[PBE] ordered PbZr₀.₅Ti₀.₅O₃ [I4mm, #107]: unit cell volume = 283.0 Å³, number of atoms in the cell = 20
[r2SCAN+D3(BJ)-ATM] MgZnSc4O8 [R3m]: volume of the conventional unit cell (hexagonal axes) = 492.3 Å³, number of formula units Z = 3
[rSCAN] TiLi₂ [P6/mmm, #191]: cell volume (3 atoms) = 50.64 Å³
[r2SCAN] MnFe₂Pd [Fm3̄m, #225]: conventional cell volume (16 atoms) = 214.6 Å³, volume per atom = 13.41 Å³
[PBEsol] TaNbO₄ [P2₁/c, #14]: volume of the unit cell = 140.0 Å³, number of formula units Z = 2
[PET-OMat-S (machine-learned potential)] ordered Ba₂In₁.₅Ga₁.₅Si [Imm2, #44]: unit cell volume (24 atoms) = 750.0 Å³
[r2SCAN] Ca2YLuCo4Ge4 [C2/m]: unit cell volume = 441.3 Å³, number of formula units Z = 2
[rev-vdW-DF2] Li₂PbGeSe₄ [I4̄2m, #121]: volume of the conventional unit cell = 394.8 Å³, number of formula units Z = 2, volume per atom = 24.67 Å³
[r2SCAN] calcium peroxide [Pa3̄, #205]: unit cell volume = 159.9 Å³, number of formula units Z = 4, volume per atom = 13.33 Å³
[vdW-DF-cx] Ti₂GeC MAX phase: unit cell volume = 104.6 Å³, number of formula units Z = 2
[CHGNet 0.3.0 (machine-learned potential)] FeNi₂O₃ [P3̄m1, #164]: unit cell volume = 58.45 Å³, number of atoms in the cell = 6
[r2SCAN] Li2CaO2 [P-3m1]: volume of the unit cell = 52.10 Å³, number of formula units Z = 1
[r2SCAN+rVV10] calcium nickel nitride [P4/mmm, #123]: volume of the unit cell (3 atoms) = 43.92 Å³, volume per atom = 14.64 Å³
[HSE12s] Sc₂ZrIn [P4/mmm, #123]: conventional cell volume = 93.36 Å³, number of atoms in the cell = 4
[PBEsol] VHg [P2₁/m, #11]: cell volume (Z = 2) = 68.83 Å³, volume per atom = 17.21 Å³
[rev-vdW-DF2] Ge2SbGaS5 [P3m1]: volume of the unit cell = 186.8 Å³, number of formula units Z = 1
[PBE+D3] CuI [P3m1]: cell volume (Z = 6) = 328.1 Å³
[PBEsol] FeCo4Sb4 [I4/m]: unit cell volume = 300.3 Å³, number of atoms in the cell = 18, volume per atom = 16.68 Å³
[r2SCAN] magnesium cyanamide [R3̄m, #166]: unit cell volume (hexagonal axes) = 129.7 Å³, number of atoms in the cell = 12
[r2SCAN] SnRu₂Se₂Cl₄ [C2/m, #12]: unit cell volume = 411.1 Å³, number of atoms in the cell = 18
[r2SCAN] CaPt₃Al₂ [P6/mmm, #191]: unit cell volume (Z = 1) = 105.7 Å³
[PET-OMat-S (machine-learned potential)] CaYLi₂In₂ [P3̄m1, #164]: unit cell volume (6 atoms) = 153.0 Å³
[MACE-MPA-0 (machine-learned potential)] TiHfCN [P4/mmm, #123]: volume of the unit cell = 44.07 Å³, number of formula units Z = 1
[r2SCAN] LiIr₂O₆ [R3, #146]: cell volume (hexagonal axes, Z = 3) = 276.2 Å³
[SCAN+rVV10] SbN₂SeS [C2/m, #12]: conventional cell volume = 474.1 Å³, number of atoms in the cell = 20
[PET-MAD-S 1.6 (machine-learned potential)] CaMgGa₃ [I4̄m2, #119]: volume of the unit cell (Z = 2) = 206.3 Å³
[MACE-MPA-0 (machine-learned potential)] IrNi₆Cu [Fmmm, #69]: volume of the conventional unit cell (32 atoms) = 370.9 Å³
[LDA] Ga₃P₂As [P3m1, #156]: cell volume V (Z = 1) = 122.5 Å³, volume per atom = 20.42 Å³
[PBEsol] ScIn₃BN₅ [R3m, #160]: unit cell volume (hexagonal axes, Z = 3) = 404.1 Å³
[PET-OMat-S (machine-learned potential)] Hf₂ZrNbO₈ [Pmm2, #25]: volume of the conventional unit cell (12 atoms) = 135.0 Å³
[PBEsol] CaZnSbH [P3m1]: unit cell volume = 75.60 Å³, number of atoms in the cell = 4
[LDA] KAgCdS₂ [P2/c, #13]: unit cell volume = 240.0 Å³, number of formula units Z = 2